DFT results

r2SCAN+rVV10 gives monoclinic C3H4KN7O [P21, #4] an out-of-plane distance between a layer's outermost nuclei of 7.83 Å, an interlayer distance in the bulk crystal of 7.57 Å and a d_min (interlayer, atom to atom) of 1.72 Å.
r2SCAN+rVV10 predicts that monoclinic zirconium tin bromide (ZrSnBr6) [C2/m, #12] has an out-of-plane distance between a layer's outermost nuclei of 3.75 Å, an interlayer distance in the bulk crystal of 5.72 Å and a d_min (interlayer, atom to atom) of 3.85 Å.
r2SCAN+rVV10 gives orthorhombic Ba6Pd2Ga intermetallic [Fmmm, #69] an out-of-plane distance between a layer's outermost nuclei of 3.80 Å, an interlayer distance in the bulk crystal of 7.65 Å and a d_min (interlayer, atom to atom) of 4.76 Å.
r2SCAN+U+rVV10 predicts that monoclinic Fe(OH)Br [C2/m, #12] has an out-of-plane distance between a layer's outermost nuclei of 3.75 Å, an interlayer distance in the bulk crystal of 5.54 Å and a d_min (interlayer, atom to atom) of 2.72 Å.
r2SCAN+rVV10 predicts that trigonal HfSeS [P3m1, #156] has an out-of-plane distance between a layer's outermost nuclei of 2.99 Å, a strain ε of the layer when freed from the bulk of 0.0 %, an interlayer distance in the bulk crystal of 6.05 Å and a d_min (interlayer, atom to atom) of 3.73 Å.
r2SCAN+rVV10 gives trigonal lithium cerium chloride (Li2CeCl6) [P-31c, #163] an out-of-plane distance between a layer's outermost nuclei of 2.82 Å, a strain ε of the layer when freed from the bulk of 0.0 %, an interlayer distance in the bulk crystal of 5.84 Å and a d_min (interlayer, atom to atom) of 3.71 Å.